Q: What does r2SCAN+rVV10 give for CsScP2Se3S4 (space group C2, no. 5)?
A: The distance to the convex hull is 1 meV per atom, the E_coh is 3.88 eV/atom and the density is 3.31 g/cm^3.

Task: estimate the r2SCAN+rVV10 result for AuAsSe (space group P21/c).
Answer: distance to the convex hull 21 meV per atom, E_coh 3.27 eV/atom, density 8.14 g/cm^3 and formation energy with SOC -0.086 eV/atom

Q: What does r2SCAN+rVV10 give for RbTl2BSe3 (space group P2_1/m, no. 11)?
A: The distance to the convex hull is 5 meV per atom, the E_coh is 3.48 eV/atom, the density is 6.19 g/cm^3 and the formation energy with SOC is -0.592 eV/atom.

Q: What does r2SCAN meta-GGA give for K2Mg2Nb4O13 (space group C2/m)?
A: The distance to the convex hull is 12 meV per atom, the E_coh is 6.11 eV/atom and the density is 4.06 g/cm^3.

Q: What does r2SCAN+rVV10 give for Cs3PrEr2Te6 (space group C2/m) (remark: 4f levels left out)?
A: The distance to the convex hull is 4 meV per atom, the density is 5.78 g/cm^3 and the formation energy with SOC is -1.639 eV/atom.

Task: estimate the r2SCAN meta-GGA result for AuP2O6 (space group C2/c, no. 15).
Answer: distance to the convex hull 40 meV per atom, E_coh 4.72 eV/atom, density 4.55 g/cm^3 and formation energy with SOC -1.697 eV/atom

Q: What does r2SCAN+U give for CrZrO4 (space group P1, no. 1)?
A: The distance to the convex hull is 78 meV per atom and the density is 5.16 g/cm^3.

Task: estimate the r2SCAN meta-GGA result for NaCuZrSe3 (space group Pnma, no. 62).
Answer: distance to the convex hull 0.0 meV per atom, E_coh 4.29 eV/atom and density 5.10 g/cm^3